TaTiIr2Rh2Zn2 (P-4m2), 1 + 1 superlattice / SCAN (remark: doubtful: it includes the strain energy of another functional's geometry) / E$_f$: -0.75 eV per atom
Sr$_5$GaGe$_2$ (#140) / DFT (r2SCAN) / average Bader charge of Sr: 1.23 e / average Bader charge of Ga: -2.38 e / average Bader charge of Ge: -1.88 e
GaAl$_3$N$_4$ (#31), point defect V$_{\mathrm{Ga}}$ / r2SCAN with HSE06 band edges / ZPL (e⁻ capture at q = -2): 1.77 eV / relaxation energy E$_{rel}$ (electron capture, initial charge -2): 0.67 eV / mean phonon energy E$_{ph}$ for capture of an electron by the -2 charge state: 80 meV / S (Huang–Rhys, lower bound) for e⁻ capture at q = -2: 8.3 / classical nonradiative multiphonon (NMP) barrier for electron capture in charge state -2: 0.45 eV / photoluminescence peak energy for radiative recombination of a conduction-band electron with the defect in charge state -2: 1.10 eV
Y3Cu2In (P4/mmm) / DFT (r2SCAN) / C$_{abs}$/V of a small sphere in water (400–700 nm): 18 μm²/μm³ / C$_{abs}$/V of a small sphere in water (700–1350 nm): 8.1 μm²/μm³
BaPdIn$_2$ (#63) / DFT (PBEsol) / lowest Γ-point phonon frequency excluding acoustic modes (imaginary reported as negative): 49.18 cm^-1
C26H22Ag2F14O4S2 (P-1) / hybrid DFT (HSE06) / theoretical monolayer band gap: 4.30 eV
BaMoO$_3$(SeO$_3$) (#14) / DFT (r2SCAN) / Fröhlich coupling constant α for electrons: 6.56 / hole–LO-phonon Fröhlich coupling α$_h$: 8.87 / effective longitudinal optical phonon frequency: 42 meV
Hg4CdS5 (P3m1) / r2SCAN+SOC (remark: The undoped crystal's own electrons and holes change the coefficient by 10 μV/K or more up to 10¹⁹ per cm³ at 300 K, up to 10²⁰ at 600 K and up to 10²⁰ at 900 K, and the second set's often at heavier doping and lower temperature too. Those values, of which some even have their sign reversed, hang on the gap, and on giving electrons and holes the same relaxation time. r2SCAN usually makes a gap too narrow) / undoped electrical conductivity over relaxation time along the a axis at 300 K: 0.26 ×10¹⁸ per Ω m s / undoped electrical conductivity over relaxation time along the a axis at 600 K: 1.0 ×10¹⁸ per Ω m s / undoped electrical conductivity over relaxation time along the a axis at 900 K: 2.1 ×10¹⁸ per Ω m s
a-Si$_{13}$C$_{87}$ (at.%, density 2.571 g/cm³) / r2SCAN+rVV10 (remark: a learned potential made the glass) / phonon heat capacity C$_v$(100 K) in the harmonic approximation: 0.131 J g⁻¹ K⁻¹ / phonon heat capacity C$_v$(150 K) in the harmonic approximation: 0.282 J g⁻¹ K⁻¹ / phonon heat capacity C$_v$(200 K) in the harmonic approximation: 0.443 J g⁻¹ K⁻¹ / phonon heat capacity C$_v$(250 K) in the harmonic approximation: 0.599 J g⁻¹ K⁻¹ / phonon heat capacity C$_v$(300 K) in the harmonic approximation: 0.742 J g⁻¹ K⁻¹ / phonon heat capacity C$_v$(400 K) in the harmonic approximation: 0.982 J g⁻¹ K⁻¹
Gd$_3$AlC (#221), -2.4% isotropic strain within the (001) plane / hybrid DFT (HSE06) / theoretical band gap: 0.00 eV
GaVO4 (Pnc2) / DFT (r2SCAN) / atomic volume: 9.8 Å3/atom
Y4AuTe3 (Cmmm, No. 65) / r2SCAN+rVV10 / modulus of elasticity in shear: 30.6 GPa / E-modulus: 79.0 GPa / Poisson coefficient: 0.29 / crystallographic density D$_x$: 6.82 g/cc / bulk modulus of elasticity: 63.2 GPa / A$_U$: 1.9
C$_8$H$_{11}$N$_7$O$_5$ (#2) / r2SCAN+SOC / energy separation of the spin-split valence bands: 0.00 meV / VB spin-splitting coefficient α: 0.00 eV Å / magnitude of the conduction-band spin splitting: 0.00 meV / conduction-band spin-splitting coefficient α: 0.00 eV Å
Nb$_2$NiTe$_6$ (#12) / r2SCAN+rVV10 / L* (CIELAB colour): 69 / CIE a*: 3 / colour coordinate b*: 1 / C*$_{ab}$: 3
RbAuPo (#51) / r2SCAN+rVV10 / modulus of elasticity in shear: 9.7 GPa / E-modulus: 24.9 GPa / Poisson coefficient: 0.28 / crystallographic density D$_x$: 7.34 g/cc / bulk modulus of elasticity: 18.0 GPa / A$_U$: 1.4
NdBi$_2$O$_4$Cl (#123) / DFT (r2SCAN) / highest polar LO phonon frequency: 529 cm^-1
titanite-type CaAlSiO$_4$F, point defect V$_{\mathrm{Al}}$ / r2SCAN with HSE06 band edges (remark: further charges may be stable) / full width at half maximum of the emission band at 300 K for electron capture at charge -2: 0.79 eV
Mg$_3$Rh$_4$B$_2$ (#10) / DFT (r2SCAN) / hyperbolic bandwidth: 0.00 eV / mean imaginary part of the interband dielectric function from 800 to 2500 nm: 31
TcBr3 (Pmmn) / r2SCAN+rVV10 shifted to the HSE06 gap / theoretical absorption onset energy minus bandgap: 0.03 eV / absorption threshold for vertical transitions at α = 10 μm⁻¹: 1.65 eV / direct absorption coefficient at 589 nm: 5.2 per μm / ideal solar cell efficiency for a 0.5 μm thick absorber with direct absorption only: 29.7 %
Im-3m Na(110) on I4/mcm TiSb2(110), fit 2 / r2SCAN+rVV10 / W$_{sep}$: 1.13 J m-2 / smallest cross-interface atomic separation: 2.99 angstrom / Φ(Na) − Φ(TiSb$_2$): -1.84 eV
Ca2NiRuO6 (C2/m), (001) surface, ending in Ni over O, from the bulk band edges / DFT (r2SCAN) / valence band maximum below the vacuum level: 4.24 eV
In$_2$NbO$_5$ (#15) / DFT (r2SCAN) / E$_f$: -2.24 eV per atom
Ca2Ge3O8 (C2/m), Co on Ge's site, site 2a at 0 0 0 / r2SCAN with HSE06 band edges / free-to-bound emission linewidth at 300 K (hole capture in charge state -1): 0.57 eV
PtIr$_2$Cu$_3$ (#187), +1.5% isotropic strain within the (0001) plane / DFT (r2SCAN) / theoretical band gap: 0.00 eV